crystal & space group & case & theory & result \\
\hline
BiCa₂PO₆ & No. 36 & - & DD-RSH-CAM & calculated bandgap 6.06 eV \\
GaAlB₂O₆ & No. 148 & holes & HSE06 + spin-orbit coupling & absolute Seebeck coefficient S(T = 300 K) at doping level N = 1e+18 cm⁻³ 678 μV K⁻¹; absolute Seebeck coefficient S(T = 300 K) at doping level N = 1e+19 cm⁻³ 480 μV K⁻¹; absolute Seebeck coefficient S(T = 300 K) at doping level N = 1e+20 cm⁻³ 286 μV K⁻¹; absolute Seebeck coefficient S(T = 300 K) at doping level N = 1e+21 cm⁻³ 126 μV K⁻¹ \\
Sc₅YN₆ & No. 12 & - & HSE06 + spin-orbit coupling & undoped electrical conductivity over relaxation time at 600 K 0.00089 ×10¹⁸ per Ω m s; undoped electrical conductivity over relaxation time at 900 K 0.036 ×10¹⁸ per Ω m s \\
AlNi₂Pd & No. 123 & -0.5% strain applied along the [001] axis & DFT (r2SCAN) & lattice parameter a 3.628 Å; unit-cell parameter c 3.704 Å; density 8.541 g/cm³; mean NN distance 2.566 Å; min. Al–1NN distance 2.566 Å; largest Al–ligand distance in the first coordination shell 2.592 Å \\